Simulation summary

When the V_{O}–N_{O} center in m-zirconia is calculated with HSE06, the metastable transition level above valence band (+2/+1) is 1.15 eV and the metastable transition level below conduction band (+2/+1) is 4.06 eV.
We ran r²SCAN+rVV10 on K₃PoF (Pm3̄m) and found that its elastic constant (C11) is 46.4 GPa, its elastic constant (C12) is 11.5 GPa and its elastic constant (C44) is 15.0 GPa.
When GaIn₄Te₅ (Cmcm) is calculated with r²SCAN+rVV10, the volume is 35 Å³/atom.
When low-temperature argyrodite Li₆AsS₅I is calculated with r2SCAN, the static dielectric constant is 8.
We ran r²SCAN+rVV10 with HSE06 band edges on V_{Tl} in HfTl₂Se₃ (P2₁/m) (2e site at (0.06, 0.25, 0.16), most favorable growth conditions for the defect) and found that its formation energy with Fermi level in mid gap is -0.29 eV.
We ran r2SCAN on GeSi (P-6m2) and found that its strongest Raman line is 263 cm-1, its strongest Raman line percent of area is 49, its strongest Raman line efficiency is 3200 ×10⁻⁹ per cm per sr, its total Raman efficiency is 6500 ×10⁻⁹ per cm per sr and its mean electronic permittivity is 12.80.
We ran HSE06 on PbTiO₃ (lead titanate) (Imma) and found that its calculated band gap is 2.7 eV.
We ran r2SCAN on Ni₉Cr₂W (P4/mmm) and found that its interband ε2 (3 eV) is 21 and its interband ε2 (5 eV) is 7.5.